Simulation summary

According to SG4, Sn3Si5GeC3 [Cm] has a conventional cell volume (24 atoms) of 430.8 Å³. According to LDA, Bi₄Sb₂Se₉ [Cm, No. 8] has a conventional cell volume (Z = 2) of 821.0 Å³. According to r2SCAN, Cu₂ZnPbS₄ [I-4, No. 82] has a conventional cell volume (Z = 2) of 330.0 Å³. According to HSE06, V₄MoAl [P4/mmm, No. 123] has a conventional cell volume of 82.32 Å³ and a number of formula units Z of 1. According to r2SCAN, Ti3RuZnCd [I4/mmm] has a conventional cell volume (24 atoms) of 385.7 Å³. According to PBEsol, ordered In₀.₇₅Ga₀.₂₅Sb [I-42m, No. 121] has a conventional cell volume of 528.0 Å³ and a number of atoms in the cell of 16. According to PBEsol, Li₁₇Mg₁₈Ni₄ [I4/mmm, No. 139] has a conventional cell volume (Z = 2) of 1440 Å³ and a volume per atom of 18.46 Å³. According to LDA, ordered Mg₀.₂Zn₀.₈S₀.₆Se₀.₄ [R3m, No. 160] has a conventional cell volume (hexagonal axes) of 619.4 Å³ and a number of atoms in the cell of 30. At the r2SCAN+rVV10 level, CaCrO₄ [I4₁/amd, No. 141] shows a conventional cell volume (Z = 4) of 321.6 Å³. According to LDA, TiTaSnSe₆ [P3m1, No. 156] has a conventional cell volume (9 atoms) of 195.6 Å³. At the TM level, In4GaN5 [R3m] shows a conventional cell volume (hexagonal axes) of 444.4 Å³, a number of formula units Z of 3 and a volume per atom of 14.81 Å³. At the r2SCAN+rVV10 level, CsK₃LaBi₃S₈ [R-3m, No. 166] shows a conventional cell volume (hexagonal axes) of 1367 Å³ and a number of atoms in the cell of 48. At the SevenNet-l3i5 (machine-learned potential) level, ordered InP₀.₅Sb₀.₅ [R3m, No. 160] shows a conventional cell volume (hexagonal axes) of 379.3 Å³, a number of atoms in the cell of 12 and a volume per atom of 31.61 Å³. At the optB86b-vdW level, wadeite-type K₂Si₄O₉ shows a conventional cell volume of 364.5 Å³, a number of atoms in the cell of 30 and a volume per atom of 12.15 Å³. At the r2SCAN level, LaAgO₃ [Pm-3m, No. 221] shows a conventional cell volume (5 atoms) of 66.93 Å³ and a volume per atom of 13.39 Å³. At the PBEsol level, tetragonal Nb₄N₃ shows a conventional cell volume (Z = 2) of 163.3 Å³. At the r2SCAN level, Sc₆WN₈ [R-3m, No. 166] shows a conventional cell volume (hexagonal axes, 90 atoms) of 1105 Å³. At the r2SCAN level, TiMoAs₂ [P2₁/m, No. 11] shows a conventional cell volume of 134.2 Å³ and a number of atoms in the cell of 8. According to PBEsol, In₂Te₃ [I4₁md, No. 109] has a conventional cell volume (Z = 4) of 802.9 Å³. At the HSE06 level, LiAgAl₂Se₄ [I-4, No. 82] shows a conventional cell volume (16 atoms) of 383.9 Å³ and a volume per atom of 24.00 Å³. At the r2SCAN+SOC level, Zr₄PtSi [P4/mcc, No. 124] shows a conventional cell volume (12 atoms) of 238.7 Å³ and a volume per atom of 19.89 Å³. At the PBEsol level, Ho₃Sc₂S₇ [Cm, No. 8] shows a conventional cell volume (24 atoms) of 486.2 Å³. According to WC, MgCd₂P₂ [P-3m1, No. 164] has a conventional cell volume (Z = 1) of 101.6 Å³. According to r2SCAN, BiRuO₅ [P1, No. 1] has a conventional cell volume of 234.9 Å³, a number of atoms in the cell of 14 and a volume per atom of 16.78 Å³. According to r2SCAN, DyFeAl4 [P21/m] has a conventional cell volume of 207.6 Å³ and a number of formula units Z of 2. At the N12 level, zincblende HgSe shows a conventional cell volume of 236.6 Å³ and a number of formula units Z of 4. According to r2SCAN, SrFeIO₆ [P312, No. 149] has a conventional cell volume of 125.4 Å³, a number of atoms in the cell of 9 and a volume per atom of 13.93 Å³. According to HSE06, In₄SnO₈ [C2/m, No. 12] has a conventional cell volume of 374.5 Å³ and a number of atoms in the cell of 26. According to r2SCAN+rVV10, (C₈H₁₄N₂)Br₂ [P-1, No. 2] has a conventional cell volume (26 atoms) of 252.2 Å³. At the r2SCAN+rVV10 level, SnP2Se3S3 [R3] shows a conventional cell volume (hexagonal axes, Z = 3) of 661.2 Å³. According to r2SCAN, ZnMoN₂ [P6₃mc, No. 186] has a conventional cell volume of 83.84 Å³ and a number of formula units Z of 2. According to r2SCAN, FeCoSi₄ [R-3m, No. 166] has a conventional cell volume (hexagonal axes) of 227.1 Å³ and a number of formula units Z of 3.